DFT results

[r2SCAN] Ag6Au3Sn [P21/m]: volume of the conventional unit cell (Z = 2) = 360.4 Å³